PdCuAu (Cmcm)
functional: DFT-r2SCAN
Bader volume averaged over Pd sites: 15.7 Å³
Bader volume averaged over Cu sites: 11.2 Å³
Bader volume averaged over Au sites: 17.3 Å³

fluorite UO2
functional: vdW-DF3-opt2
E_form: -3.5 eV per atom
experimental value: formation enthalpy = -1084 kJ/mol (uraninite, cubic, 298 K)